compound & space group & theory & result \\
\hline
hexagonal Nb$_{3}$Se$_{3}$S & P6$_{3}$/m & DFT (r2SCAN) & nearest neighbours (Nb–Se) 2.58 Å; nearest neighbours (Nb–S) 2.63 Å \\
monoclinic MnScF$_{5}$ (manganese scandium fluoride) & C2/c & r²SCAN+U & nearest neighbours (Sc–F) 1.99 Å; nearest neighbours (Mn–F) 2.02 Å \\